DFT results

crystal  space group  theory  remark  K/μ  vl [km s⁻¹]  S-wave velocity VS [km s⁻¹]  average sound velocity [km s⁻¹]  Debye temperature TD [K]  κph,min [W/mK]  observed
intermetallic Fe6Ga2Al  C2/m  r2SCAN meta-GGA  metallic, and in good metals electrons carry most of the heat  2.74  5.60  2.78  3.12  400  1.2  -
K2PbCr2O8  R-3m  r2SCAN meta-GGA  -  2.32  4.06  2.12  2.38  287  0.76  -
Sc4MnRu3  I4/mmm  r2SCAN meta-GGA  metallic, and in good metals electrons carry most of the heat  2.20  5.55  2.96  3.30  383  0.97  -
BaSc2S4 (barium scandium sulfide)  Pnma  r2SCAN meta-GGA  -  1.76  5.87  3.34  3.71  390  0.87  -
NH4Br  P-43m  r²SCAN+rVV10  -  1.81  4.04  2.28  2.54  344  0.99  NH4Br (solid, Pm-3m): Debye temperature 177 K (from elastic constants)
intermetallic AgAuCd2  Fm-3m  r2SCAN meta-GGA  metallic, and in good metals electrons carry most of the heat  5.55  3.23  1.23  1.40  157  0.45  -
Y3RuPt2In2Sn  Amm2  r2SCAN meta-GGA  metallic, and in good metals electrons carry most of the heat  2.58  4.19  2.12  2.37  254  0.61  -
SrTaGe3 (strontium tantalum germanide)  P6_3/mmc  r2SCAN meta-GGA  metallic, and in good metals electrons carry most of the heat  1.48  4.83  2.88  3.19  344  0.77  -
Ta14NbRu  Cmmm  r2SCAN meta-GGA  metallic, and in good metals electrons carry most of the heat  3.17  4.30  2.03  2.28  261  0.68  -
Hf2MoC3 (hafnium molybdenum carbide)  P-3m1  r2SCAN meta-GGA  metallic, and in good metals electrons carry most of the heat  1.35  6.93  4.23  4.67  613  1.7  -
Li5CrI8 (lithium chromium iodide)  Cmmm  r²SCAN+U+rVV10  -  1.53  2.84  1.68  1.86  180  0.36  -
Ca2SnIrO6 (calcium tin iridium oxide)  P2_1/c  r2SCAN meta-GGA  -  2.37  6.40  3.33  3.72  485  1.4  -